Calculations on Hg2Te2SO8 (No. 15) with HSE06 yield a conventional cell volume of 1090 Å³, a number of atoms in the cell of 52 and a volume per atom of 20.97 Å³.
With r²SCAN+rVV10, we obtain for the Nb-Al-Mo compound Nb3Al2Mo3 (No. 71) a volume of the unit cell of 260.0 Å³ and a number of formula units Z of 2.
With MACE-MPA-0+D3(BJ) (machine-learned potential), we obtain for hafnium zirconium selenide (HfZrSe4) (No. 115) a unit cell volume (6 atoms) of 138.8 Å³.
Calculations on YSc3InN5 (Cm) with PBEsol yield a unit cell volume (Z = 2) of 242.3 Å³.
Calculations on zirconium titanium iron hydride (ZrTiFe2H2) (No. 12) with HSE06 (remark: doubtful: the cells may be in different spin or electronic states, so their differences needn't come from the stated change) yield a conventional cell volume (24 atoms) of 244.1 Å³.
Calculations on magnesium zinc selenide (MgZn3Se4) (No. 215) with HSE06 yield a cell volume V of 191.6 Å³ and a number of formula units Z of 1.
With HSE06, we obtain for the Ba-Au-Ga compound BaAu3Ga2 (No. 191) a cell volume V of 131.0 Å³ and a number of formula units Z of 1.
Calculations on Pb4S2SeTe (P4mm) with PBEsol yield a volume of the conventional unit cell of 228.7 Å³ and a number of formula units Z of 1.
With r²SCAN, we obtain for strontium nickel hafnium sulfide (SrNiHfS3) (No. 11) a unit cell volume (12 atoms) of 240.2 Å³ and a volume per atom of 20.02 Å³.
Calculations on the Ca-Au-Sn compound CaAu2Sn (No. 194) with r²SCAN yield a unit cell volume of 179.8 Å³, a number of atoms in the cell of 8 and a volume per atom of 22.48 Å³.
Calculations on Y2GeCl2 (R-3m) with SevenNet-0+D3(BJ) (machine-learned potential) yield a volume of the unit cell (hexagonal axes, 15 atoms) of 372.1 Å³.
Calculations on FeCoNiZnN (No. 47) with PBEsol yield a volume of the unit cell of 51.05 Å³ and a number of atoms in the cell of 5.
Calculations on Ga4InSb5 (Imm2) with r²SCAN-L yield a unit cell volume of 604.9 Å³ and a number of formula units Z of 2.
With r²SCAN+rVV10, we obtain for ZnSnSbAs (No. 160) a volume of the conventional unit cell (hexagonal axes) of 337.3 Å³ and a number of formula units Z of 3.
Calculations on Mn3Bi2Se2 (C2/m) with r²SCAN yield a volume of the unit cell of 657.2 Å³ and a number of atoms in the cell of 28.
Calculations on Na2SiO3 (Cmc21) with MACE-MPA-0 (machine-learned potential) yield a cell volume V (Z = 4) of 320.5 Å³.